| Crystal | Symmetry | Case | Functional | Remark | Result |
|---|---|---|---|---|---|
| K3DyAs2S8 | C2/c, #15 | - | r2SCAN+rVV10 | - | Pugh's ratio B/G 1.81; vl 3.35 km/s; shear wave velocity 1.89 km/s; Debye sound velocity vD 2.10 km/s; Debye temperature 209 K; κL,min 0.44 W/m·K |
| SrYCuTeS2 | Cmcm, #63 | - | r2SCAN+rVV10 | - | Cu-site Vzz 2.56 ×10²¹ V/m²; ηQ(Cu) 0.40; size of the Cu NMR quadrupolar coupling CQ 13.6 MHz; max. NQR freq. (Cu) 6.99 MHz; Te-site Vzz -8.54 ×10²¹ V/m²; ηQ(Te) 0.80 |
| Rb2Pd3S4 | Fddd | - | r2SCAN | - | size of the S NMR quadrupolar coupling CQ 2.92 MHz; max. NQR freq. (S) 1.56 MHz |
| sodium nickel oxide (NaNiO2) | P21/c, #14 | (110)-oriented surface, film 11.7 angstroms in thickness | r2SCAN+rVV10 | - | surface formation energy 1.54 J/m² |
| CsMgPuF6 | Imma, #74 | - | r2SCAN | - | magnetic moment at the Pu site 4.41 μB |
| spinel MnSc2Se4 | - | - | HSE06 | - | frequency of the highest optical mode at Γ calculated with the HSE06 hybrid functional, neglecting LO–TO splitting 302 cm^-1; IR intensity of the strongest mode (HSE06) 1552 km/mol per formula unit; volume-normalised total infrared band strength at the HSE06 level 16.76 km/mol per Å³; fraction of the total IR intensity in the strongest line (HSE06) 53 %; strongest IR-active phonon frequency from the HSE06 hybrid functional 206 cm^-1 |
| BaAu2O4 | I41/a, #88 | - | r2SCAN | - | directionally averaged linear thermal expansion coefficient αL at 1000 K 9.3 ×10⁻⁶ K⁻¹; directionally averaged linear thermal expansion coefficient αL at 1300 K 9.3 ×10⁻⁶ K⁻¹ |
| Y2MgHf6O16 | R-3, #148 | - | HSE06 | - | computed bandgap 5.91 eV |
| CoMn2SiO4 | Cm, #8 | - | r2SCAN+U | - | Néel point 91 K; mean-field critical temperature 488 K; Curie-Weiss temperature θCW 322 K |
| Sc2Cu10Ga13Si | Cm | - | vdW-DF3-opt1 | - | DOS near EF (about ±0.4 eV) 0.276 states/eV per atom |
| VMoCu10 | C2/m | - | r2SCAN | doubtful | V/N 12.3 Å3/atom |
| SrPtSi3 | I4mm, #107 | - | r2SCAN | - | average Bader charge of Sr 1.38 e; average Bader charge of Pt -1.85 e; average Bader charge of Si 0.16 e |
| Cs2SrO2 | Pbcn | - | r2SCAN | - | heat of formation -1.77 eV atom⁻¹ |
| SnPbSeTe | Pmn21, #31 | - | rVV10 | - | lowest optical phonon frequency at Γ (imaginary shown as negative) 15.16 cm^-1 |
| LiScCl4 | P2/m, #10 | - | HSE06 | - | computed bandgap 4.52 eV |
| Rb2LiAlH6 | Fm-3m | - | LDA | - | hole effective mass (harmonic mean over directions) 0.548 m_0; median optical transition energy 6.303 eV |
| WRu3 | Pmmn, #59 | (010)-oriented surface, a half layer of Ru termination above WRu | r2SCAN | - | surface formation energy 3.30 J/m² |
| Ta9S | P4/nmm, #129 | - | r2SCAN | - | computed bandgap 0.00 eV |
| normal spinel magnesium aluminate | - | v_Mg | r2SCAN with HSE06 band edges | - | double acceptor level (−1/−2) above Ev 2.92 eV; double acceptor level (−1/−2) below Ec 4.26 eV |
| CaY2Se4 | Cmcm, #63 | - | r2SCAN+SOC | - | spin splitting of the valence band 0.00 meV; VB spin-splitting coefficient α 0.00 eV Å; CB spin splitting 0.00 meV; CB spin-splitting coefficient α 0.00 eV Å |
| CsCo2AsBr8 | R-3, #148 | - | r2SCAN+U+rVV10 shifted to the HSE06 gap | - | long-wavelength index of refraction 2.12; high-frequency dielectric constant 4.49; n(589 nm) 2.24; Δn(λ → ∞) 0.014; double refraction for 589 nm light 0.024; νd 11 |
| H4GeNBr3 | R3 | - | rev-vdW-DF2 | doubtful: it relaxed to a cell whose proportions differ from the given one's by over 8% | Im(ñ) at 193 nm 0.849 |
| Ti2As3S | P4mm | - | r2SCAN | - | heat of formation -0.78 eV atom⁻¹ |
| P63/mmc Pr(0001)/Ccce AuSn4(010) interface | - | - | r2SCAN+rVV10 | - | work of separation 2.14 J/m²; minimum interfacial distance 2.95 Å; work function of Pr minus that of AuSn4 -1.10 eV |
| SrSnN | P4/nmm, #129 | - | r2SCAN | - | product of resistivity and electron mean free path along the c direction 143.1 10⁻¹⁶ Ω m² |
| Ba(N3)Cl | P21/m | - | r2SCAN | - | stiffness coefficient c46 2.2 GPa |
| chalcopyrite zinc silicon phosphide | - | (001)-oriented surface, a half layer of P termination above ZnSi | r2SCAN | - | occupied surface-state energy referenced to the valence band top 0.22 eV; bulk CBM minus lowest unoccupied surface-state energy 0.55 eV; tensile surface stress τ averaged over in-plane directions 1.3 N/m |
| PbSnS2 | Pmc21, #26 | - | AMSET without the carriers' screening of phonons (r2SCAN's bands fitted to HSE06's, with spin-orbit coupling) | - | μp at 600 K from AMSET 24 cm² V⁻¹ s⁻¹; p-type PF_max (AMSET, 600 K) 5.4 μW/(cm K²); AMSET thermopower at 600 K for 10¹⁹ cm⁻³ hole doping 301 uV/K; peak p-type ZT at 600 K with an assumed lattice thermal conductivity 0.27; μh (AMSET, 600 K, second-best axis) 25 cm² V⁻¹ s⁻¹; hole POP scattering rate at 600 K (undoped crystal) 143.9 per ps |
| ordered CrTe1.25Se0.75 | R3, #146 | - | HSE06 | - | computed bandgap 0.00 eV |
| Mo2PdPt3 | Pmm2, #25 | - | r2SCAN | - | resistivity–mean free path product along the worst axis 17.6 ×10⁻¹⁶ Ω m² |
| Ba3Y2O6 | I4/mmm, #139 | - | r2SCAN | - | average Bader charge of Ba 1.53 e; average Bader charge of Y 2.10 e; average Bader charge of O -1.46 e |
| FePt3 | C2/m, #12 | - | r2SCAN | - | Fe 3d contribution to N(EF) in states per eV per Fe atom 0.67; Pt 5d contribution to N(EF) in states per eV per Pt atom 0.74 |